DFT-r2SCAN gives tetragonal AlBeClNa4O12Si4 [I-4, #82] a maximum longitudinal piezoelectric modulus e of 0.22 C m⁻², a largest longitudinal piezoelectric charge coefficient of 2.7 pC/N, a largest shear component of the piezoelectric strain tensor of 5.7 pC/N, an abs(dh) of 0.0 pC/N, a piezoelectric voltage constant g33 maximized over crystal orientation of 62.1 mV m/N and a square of the maximum thickness-mode electromechanical coupling factor of 1.0 %. HSE06 + spin-orbit coupling predicts that conduction-band electrons in monoclinic BT2 [C2/m, #12] has a (S²σ/τ)_max at T = 300 K of 4.7 ×10¹⁰ W/(m K² s), a (S²σ/τ)_max at T = 600 K of 12 ×10¹⁰ W/(m K² s) and a (S²σ/τ)_max at T = 900 K of 20 ×10¹⁰ W/(m K² s). r²SCAN+U predicts that monoclinic CrCsO8P2 [C2/m, #12] has a degree of transport spin polarisation of 100 %. optB88-vdW gives Sr2CdP2 [Cmc21] a V/N of 27 Å^3/atom. DFT-r2SCAN gives Cu2ZnGa [Fm-3m] an Im ε_inter at ħω = 3 eV of 15 and an Im ε_inter at ħω = 5 eV of 6.5. r²SCAN with HSE06 band edges gives a vacant oxygen site in X1 phase yttrium oxyorthosilicate (site 4e at 0.29 0.07 0.34) a transition level (2+/0) above Ev of 3.63 eV, a transition level (2+/0) below Ec of 2.89 eV, an acceptor level (0/-) above Ev of 5.86 eV, an acceptor level (0/-) below Ec of 0.66 eV, a double acceptor level (-/2-) above Ev of 6.12 eV and a double acceptor level (-/2-) below Ec of 0.40 eV. GFN1-xTB (tight binding) predicts that hexagonal NbSe8Zr3 [P-6m2, #187] (remark: doubtful: it relaxed to a cell whose proportions differ from the given one's by over 8%; without LO-TO splitting) has a maximum zone-center phonon frequency (no LO-TO splitting) of 230 cm-1. DFT-r2SCAN gives tetragonal FGaO [P4_12_12, #92] a wavenumber of the most intense Raman band of 381 cm-1, an integrated intensity of the strongest Raman line as a percentage of the total of 44, a Raman scattering efficiency of the most intense mode of 45 ×10⁻⁹ per cm per sr, a total Raman scattering efficiency S of 100 ×10⁻⁹ per cm per sr and an isotropic average of the electronic dielectric tensor of 2.92. MACE-MPA-0 (machine-learned potential) predicts that cubic CuHfRuSc [F-43m, #216] has a min. optical phonon freq. at Γ (imag. as negative) of 112.0 cm-1. MACE-MPA-0 (machine-learned potential) gives orthorhombic Si2Sn [Imma, #74] (-0.75% biaxial strain in the (001) plane) an energy relative to the unstrained structure of 0.697 meV atom⁻¹ and a ⟨σ∥⟩ (tension positive) of -0.604 GPa. DFT-r2SCAN predicts that monoclinic N2OsSr2 [C2/m, #12] has a V/N of 18 Å^3/atom. DFT-PBEsol predicts that trigonal GaIn3N4 [P3m1, #156] has a min. optical phonon freq. at Γ (imag. as negative) of 63.36 cm-1.